{"formula": "Ba3TaNb5Si4O26", "sg": "Cm", "xc": "r²SCAN", "unit-cell volume [Å³]": 1101, "number of formula units Z": 2}
{"formula": "LiCuMnCl₄", "sg": "#74", "xc": "r2SCAN+U", "unit-cell volume (Z = 4) [Å³]": 557.8}
{"formula": "α-Ga₂O₃", "xc": "GGA-PBE", "unit-cell volume (hexagonal axes, Z = 6) [Å³]": 302.5}
{"formula": "rhombohedral Sb₂Se₃", "sg": "#166", "xc": "PBE+D3(BJ)", "unit-cell volume (hexagonal axes, 15 atoms) [Å³]": 393.3}
{"formula": "Ti2Nb2CN3", "sg": "Imm2", "xc": "r²SCAN", "unit-cell volume [Å³]": 164.6, "number of formula units Z": 2}
{"formula": "InSb₂Se₄Br", "sg": "#12", "xc": "rVV10", "unit-cell volume [Å³]": 924.5, "number of formula units Z": 4}
{"formula": "AlGeO₃", "sg": "#162", "xc": "r²SCAN", "unit-cell volume (Z = 2) [Å³]": 116.6, "volume per atom [Å³]": 11.66}
{"formula": "Y3AuZn2", "sg": "P-3m1", "xc": "SevenNet-l3i5 (machine-learned potential)", "unit-cell volume (Z = 1) [Å³]": 140.2}
{"formula": "TaMo₃N₄", "sg": "#10", "xc": "PET-MAD-S 1.6 (machine-learned potential)", "unit-cell volume [Å³]": 81.66, "number of formula units Z": 1, "volume per atom [Å³]": 10.21}
{"formula": "Ge₄Te₃Se", "sg": "#221", "xc": "r2SCAN+SOC", "unit-cell volume [Å³]": 204.6, "number of formula units Z": 1, "volume per atom [Å³]": 25.57}
{"formula": "C₁₂H₇Cl₂NO₆", "sg": "#7", "xc": "r2SCAN+rVV10", "unit-cell volume (Z = 2) [Å³]": 607.0, "volume per atom [Å³]": 10.84}
{"formula": "CaNpF₅", "sg": "#9", "xc": "r²SCAN", "unit-cell volume (Z = 4) [Å³]": 357.3}
{"formula": "GaBP₂", "sg": "#164", "xc": "GGA-PBEsol", "unit-cell volume (Z = 2) [Å³]": 113.3}
{"formula": "La₄AuAg₂In", "sg": "#166", "xc": "PET-MAD-S 1.6 (machine-learned potential)", "unit-cell volume (hexagonal axes) [Å³]": 671.2, "number of atoms in the cell": 24, "volume per atom [Å³]": 27.97}
{"formula": "Ag₂PO₄", "sg": "#2", "xc": "r²SCAN", "unit-cell volume (28 atoms) [Å³]": 378.6, "volume per atom [Å³]": 13.52}
{"formula": "SnZnO₂", "sg": "#6", "xc": "r2SCAN+D3(BJ)", "unit-cell volume [Å³]": 176.1, "number of atoms in the cell": 12}
{"formula": "Fe2SSe", "sg": "P21/m", "xc": "rVV10", "remark": "doubtful", "unit-cell volume (8 atoms) [Å³]": 141.7, "volume per atom [Å³]": 17.72}
{"formula": "antifluorite Li₂Se", "xc": "MACE-MPA-0 (machine-learned potential)", "unit-cell volume [Å³]": 221.4, "number of atoms in the cell": 12}
{"formula": "Sc5CuSe6S2", "sg": "R3m", "xc": "GGA-PBEsol", "unit-cell volume (hexagonal axes, 42 atoms) [Å³]": 954.0}
{"formula": "YLuO₃", "sg": "#156", "xc": "GGA-PBEsol", "unit-cell volume [Å³]": 63.56, "number of atoms in the cell": 5, "volume per atom [Å³]": 12.71}
{"formula": "Tl₂MgFCl₃", "sg": "#71", "xc": "CHGNet 0.3.0 (machine-learned potential)", "unit-cell volume (14 atoms) [Å³]": 358.7}
{"formula": "Al₃InTe₄", "sg": "#121", "xc": "HSE", "unit-cell volume (16 atoms) [Å³]": 462.6, "volume per atom [Å³]": 28.91}
{"formula": "Zr₃Ir₆Fe₂Co", "sg": "#12", "xc": "PET-OMat-S (machine-learned potential)", "unit-cell volume [Å³]": 359.1, "number of atoms in the cell": 24}
{"formula": "Sc₄Ag₃Ga", "sg": "#123", "xc": "r²SCAN", "unit-cell volume [Å³]": 156.9, "number of formula units Z": 1}
{"formula": "RuPdO2", "sg": "R-3m", "xc": "PET-OMAD-S (machine-learned potential)", "unit-cell volume (hexagonal axes) [Å³]": 133.3, "number of formula units Z": 3}
{"formula": "Ba₂Cu₅Ga₄", "sg": "#69", "xc": "r²SCAN", "unit-cell volume (44 atoms) [Å³]": 878.7}
{"formula": "Al₄N₃Sb", "sg": "#8", "xc": "SOGGA11", "unit-cell volume [Å³]": 236.8, "number of atoms in the cell": 16, "volume per atom [Å³]": 14.80}
{"formula": "AlSbO₄", "sg": "#82", "xc": "r2SCAN+D4", "unit-cell volume [Å³]": 220.0, "number of atoms in the cell": 12}
{"formula": "Y₂Pd₁₄B₅", "sg": "#141", "xc": "r²SCAN", "unit-cell volume (84 atoms) [Å³]": 1157}
{"formula": "AmCm(PO₄)₂", "sg": "#119", "xc": "r²SCAN", "unit-cell volume (24 atoms) [Å³]": 312.7}
{"formula": "LuGa₃O₆", "sg": "#41", "xc": "r²SCAN", "unit-cell volume [Å³]": 810.4, "number of formula units Z": 8}
{"formula": "PtNi₃GeSi₃", "sg": "#6", "xc": "MACE-MPA-0 (machine-learned potential)", "unit-cell volume [Å³]": 106.6, "number of atoms in the cell": 8}